Computed values

Formula, Space group, System, Method, Remark, Result, measured
SrGeRuO5, "C2/c, no. 15", absolute temperature 300 K, r²SCAN, -, upper cut-off frequency enclosing 50% of the integrated spectral thermal conductivity κ(ω) for 100 nm grains 85 cm-1; upper cut-off frequency enclosing 90% of the integrated spectral thermal conductivity κ(ω) for 100 nm grains 263 cm-1, -
In3CrCl6 (indium chromium chloride), "R-3c, no. 167", -, r2SCAN+U+rVV10 shifted to the HSE06 gap, -, "computed onset energy in excess of the band gap E_g 0.19 eV; absorption threshold for vertical transitions at α = 10 μm⁻¹ 2.48 eV; linear absorption coefficient (direct transitions, 589 nm) 0.00 per μm; η_max of an ideal 0.5 μm thick solar cell (direct transitions only) 13.7 %", -
BaPt3Si (barium platinum silicide), "P4mm, no. 99", (110) surface, r²SCAN, -, E_vac − E_F 3.76 eV, -
Ga4SnO7 (gallium tin oxide), "Pmn21, no. 31", -, r²SCAN, signs depend on the cell's orientation, piezo constant e15 -0.15 C m⁻²; piezo constant e24 -0.21 C m⁻²; piezo constant e31 -0.11 C m⁻²; piezo constant e32 -0.28 C m⁻²; piezo constant e33 -1.02 C m⁻², -
IrSbS, Pca21, -, HSE06 + SOC, -, Seebeck coefficient at zero doping and T = 900 K -138 uV/K, -
Sc5Pt4Zn, P4/mmm, -, r²SCAN, -, DOS within ~0.2 eV of E_F 0.511 states/eV per atom, -
Ba2InAsTe5, "Cmc21, no. 36", -, r2SCAN+rVV10, -, n-type DOS effective mass 1.3 mₑ; effective DOS N_c (T = 300 K) 3.9e+19 cm⁻³; energy separation to the next conduction band 0.00 eV; effective mass (holes) 0.59 mₑ; hole density-of-states effective mass 1.8 mₑ; valence band effective density of states N_v at 300 K 6e+19 cm⁻³, -
Sc2Hf2N3 (scandium hafnium nitride), "C2/m, no. 12", -, r²SCAN, -, Sc 3d partial density of states at the Fermi level per eV per Sc atom 0.46; Hf 5d partial density of states at the Fermi level per eV per Hf atom 0.39; N 2p partial density of states at the Fermi level per eV per N atom 0.044, -
Y6AsS5, C2/m, -, r²SCAN, -, "plasma frequency ω_p 5.45 eV; v_F,rms 7.63 ×10⁵ m/s; interconnect figure of merit ρλ 13.4 ×10⁻¹⁶ Ω m²; minimum plasma frequency 5.34 eV; ω_p,max 5.61 eV; electrical resistivity times electron mean free path (ρ·λ) for transport along the best axis 12.9 ×10⁻¹⁶ Ω m²", -
LaZrPd2Ge2 (lanthanum zirconium palladium germanide), "P-3m1, no. 164", -, r²SCAN, -, atomic volume 20.2 A^3/atom, -
TaNb2S6, C2/m, -, r2SCAN+rVV10, -, average Ta Bader charge 2.10 e; average Nb Bader charge 1.76 e; average S Bader charge -0.94 e, -
Cmcm AgCuS(010) on I4/mmm SrO2(001), -, -, r2SCAN+rVV10, -, W_sep 0.226 J m-2; shortest interatomic distance across the interface 3.07 angstrom; interface dipole 0.302 eV, -
MgHg2Zn3Te6 (magnesium mercury zinc telluride), "P3m1, no. 156", -, PBEsol, -, electron effective mass m* 0.04 mₑ, -
Cs-Au compound Cs2Au, "P-3m1, no. 164", -, r2SCAN+rVV10, -, sliding energy barrier 0.30 meV/Å²; interlayer slip barrier (harder-to-shear interface if there are two) 0.30 meV/Å², -
UBrCl2, "Cmcm, no. 63", -, r2SCAN+rVV10, -, heat of formation -2.15 eV atom⁻¹, "UBrCl2 (phase not stated): formation enthalpy = -202.1 kcal/mol (298 K, relative to gaseous Br2 or I2, inferred from tabulated entropies)"
Sr-Pt compound SrPt, "Pnma, no. 62", -, r²SCAN, -, resistivity–mean free path product along the worst axis 305 ×10⁻¹⁶ Ω m², -
TaSn2Pt2S10 (tantalum tin platinum sulfide), "C2/m, no. 12", same cell size and shape as TaSn2Pt2Se10, r2SCAN+D3(BJ), -, DOS within ~0.4 eV of E_F 0.261 states/eV per atom, -
Ca3Pd4Ga7, C2/m, -, r²SCAN, -, palladium 4d occupation number per atom 9.4; mean energy of the filled palladium 4d states measured from the Fermi level -3.44 eV; gallium 4s occupation number per atom 1.2; mean energy of the filled gallium 4s states measured from the Fermi level -6.38 eV; gallium 4p occupation number per atom 2.3; mean energy of the filled gallium 4p states measured from the Fermi level -3.05 eV, -
Cu2MgSiTe3S, "Cm, no. 8", valence-band holes, r2SCAN + SOC, "The undoped crystal's own electrons and holes change the coefficient by 10 μV/K or more up to 10¹⁸ per cm³ at 900 K, and the second set's often at heavier doping and lower temperature too. Those values hang on the gap, and on giving electrons and holes the same relaxation time. r2SCAN usually makes a gap too narrow. HSE06 gives these bands a gap of 1.62 eV", thermopower S with 1e+18 carriers/cm³ at 600 K 599 uV/K; thermopower S with 1e+19 carriers/cm³ at 600 K 404 uV/K; thermopower S with 1e+20 carriers/cm³ at 600 K 232 uV/K; thermopower S with 1e+21 carriers/cm³ at 600 K 116 uV/K, -
NaHfVSe4 (sodium hafnium vanadium selenide), "Cm, no. 8", -, r2SCAN+rVV10, -, heat of formation -1.31 eV atom⁻¹, -
Mg-Rh-Ag compound Mg4RhAg, "P4/mmm, no. 123", -, r²SCAN, "metallic, and in good metals electrons carry most of the heat", κ_el at 300 K from the Wiedemann–Franz relation 120 W/(m K); ratio of bulk modulus to shear modulus 1.57; longitudinal sound velocity v_L 5.11 km s⁻¹; transverse acoustic velocity 3.00 km s⁻¹; mean sound speed 3.33 km s⁻¹; characteristic Debye temperature Θ 378 K; theoretical minimum κ_L 0.90 W/(m K), -
Co3NiSi8 (cobalt nickel silicide), "Pm-3m, no. 221", +3% (110) biaxial strain, GFN1-xTB (tight binding), -, energy relative to the unstrained structure 11.55 meV/atom; mean biaxial stress (tension positive) 4.057 GPa, -
SrBi2HfO6, R3, -, r2SCAN shifted to the HSE06 gap, -, "absorption threshold for vertical transitions at α = 1 μm⁻¹ 4.25 eV; computed onset energy in excess of the band gap E_g 0.07 eV; absorption threshold for vertical transitions at α = 10 μm⁻¹ 4.30 eV; linear absorption coefficient (direct transitions, 589 nm) 0.00 per μm; η_max of an ideal 0.5 μm thick solar cell (direct transitions only) 0.0 %", -
Cu2BeSiTe4, I-4, -, DD-r2SCANH with spin-orbit coupling, -, computed band gap E_g 1.15 eV, -